formula, symmetry, method, result
KNa₂Bi, "Fm3̄m, no. 225", r2SCAN+rVV10, cell volume (Z = 4) 476.5 Å³
Ti₂CN, "P4/mmm, no. 123", GFN1-xTB (tight binding), cell volume 38.11 Å³; number of atoms in the cell 4
BaTeS₃, "R3m, no. 160", r2SCAN meta-GGA, cell volume (hexagonal axes) 461.1 Å³; number of atoms in the cell 15
Ga₃SbAs₂, "P3m1, no. 156", DFT (PBEsol), cell volume 148.0 Å³; number of formula units Z 1; volume per atom 24.67 Å³
Ti₂VNi, "P4/mmm, no. 123", r2SCAN+rVV10, cell volume 55.92 Å³; number of atoms in the cell 4; volume per atom 13.98 Å³
Ca₂SeS, "P6₃/mmc, no. 194", r2SCAN meta-GGA, cell volume 197.6 Å³; number of atoms in the cell 8
Ge2PbC3, P3m1, DFT-LDA, cell volume (Z = 1) 81.29 Å³
PdPt₄Ni₃, "P4mm, no. 99", DFT (PBE), cell volume (8 atoms) 111.5 Å³; volume per atom 13.93 Å³